First-principles data

At the r2SCAN+rVV10 with HSE06 band edges level, Pm-3m ZrRu(110) on F-43m BP(110) (remark: this method failed a lab check: a barrier's change between two metals on one substrate) shows a φBn of 0.81 eV and a φBp of 1.14 eV.
According to mBEEF, substitutional Ge on the Al site (Ge_Al) (next to 6 Al, 2 Pt and 6 Ru) in Ru₃PtAl₄ in Pmmm, No. 47 (1 out of 16) has a mean density of states in a window of roughly ±0.4 eV centred on EF of 0.414 states/eV per atom.
According to r²SCAN, a neutral vacancy on the S sublattice (V_S) in defect chalcopyrite cobalt thiogallate (S-rich conditions) has a formation energy of the unrelaxed defect of 3.77 eV and a ΔM_net of 0.0 Bohr magnetons.
According to r²SCAN, TiCrGaC in P6₃mc, No. 186 has a per-atom electron population of the occupied Ti(3d) states of 2.8, a centroid of the occupied Ti 3d PDOS (EF = 0) of -2.72 eV, a per-atom electron population of the occupied Cr(3d) states of 5.0, a centroid of the occupied Cr 3d PDOS (EF = 0) of -2.58 eV, a per-atom electron population of the occupied Ga(4s) states of 1.2 and a centroid of the occupied Ga 4s PDOS (EF = 0) of -6.36 eV.
According to r2SCAN+rVV10, AcIBrF in R3m has a per-atom electron population of the occupied Br(4p) states of 5.3, an occupied Br 4p band center relative to the valence band maximum of -1.77 eV, a per-atom electron population of the occupied F(2p) states of 5.4 and an occupied F 2p band center relative to the valence band maximum of -4.70 eV.
According to GGA-PBEsol, RbNaO in F-43m, No. 216 has a theoretical lowest direct bandgap of 1.875 eV.
At the r2SCAN+U level, brownmillerite-type Sr₂MnAlO₅ shows a nearest-neighbour bond length d(Al–O) of 1.75 Å, a nearest-neighbour bond length d(Mn–O) of 1.93 Å and a nearest-neighbour bond length d(Sr–O) of 2.46 Å.
At the r2SCAN shifted to the HSE06 gap level, rubidium hexafluoroplatinate(IV) in P-3m1, No. 164 shows a photon energy at which the direct absorption coefficient reaches 1 μm⁻¹ of 5.13 eV, a theoretical absorption onset energy minus bandgap of 0.20 eV, a photon energy at which the direct absorption coefficient reaches 10 μm⁻¹ of 7.30 eV, an absorption coefficient at 589 nm from direct transitions of 0.00 per μm and a η_max of an ideal 0.5 μm thick solar cell (direct transitions only) of 0.0 %.
At the r²SCAN level, Zr6CN in P-31c shows a wavelength at the reflectance minimum of 740 nm and a minimum reflectance of the dip of 51 %.
At the r²SCAN level, Mn₁₁Pb₈ in Pnma, No. 62 shows a site magnetic moment (max.) of 4.20 Bohr magnetons, a saturation magnetisation μ_0M_s of 1.26 T, a magnitude of the spin polarisation P at the Fermi energy of 25 % and a ferromagnetic stabilization energy relative to the lowest competing magnetic order of 20 meV per magnetic atom.
According to HSE06, substitutional Mg on the In site (Mg_In) in CdIn₄As₄S in R3m, No. 160 (3a site at (0, 0, 0.4)) has a (-/0) acceptor level above the valence band of 0.04 eV and a (-/0) acceptor level below the conduction band of 0.44 eV.
At the r²SCAN level, RbY(SeO₃)₂ in Pnma, No. 62 (absolute temperature 300 K) shows a median mean free path of heat carriers of 12 nm, a median vg (heat carriers) of 1.9 km/s and a median relaxation time of heat-carrying phonons of 6.2 ps.